We ran r2SCAN on Zr5Al3C (space group P6_3/mcm, no. 193) and found that its compliances at 0 K (S11 + S12) is 4.35 1/TPa, its compliances at 0 K (S13) is -1.88 1/TPa and its compliances at 0 K (S33) is 8.16 1/TPa.
We ran r2SCAN on perovskite gadolinium scandate and found that its compliances at 0 K (S11) is 4.16 1/TPa, its compliances at 0 K (S22) is 5.57 1/TPa, its compliances at 0 K (S33) is 4.49 1/TPa, its compliances at 0 K (S12) is -1.50 1/TPa, its compliances at 0 K (S13) is -1.21 1/TPa and its compliances at 0 K (S23) is -1.49 1/TPa.